formula  symmetry  system  functional  result
rhombohedral BiCd2SbO6  No. 148  -  PBEsol+D3  conduction-band effective mass 0.86 m₀
tetragonal PbNbAs  No. 129  -  HSE06  DOS near EF (about ±0.2 eV) 0.326 states/eV per atom
orthorhombic ordered Cd0.75Zn0.25O  No. 31  at 300 K  r2SCAN  100 × F_cubic/F_harmonic at classical thermal displacements 25; four-phonon share of heat-carrying phonon scattering in per cent 16; percentage contribution of tunneling to thermal conductivity 3
orthorhombic AgCu3La2  No. 69  -  r2SCAN  Cu–Cu nearest-neighbor distance 2.47 angstrom; Cu–Ag nearest-neighbor distance 2.62 angstrom; La–Cu nearest-neighbor distance 3.12 angstrom; La–Ag nearest-neighbor distance 3.20 angstrom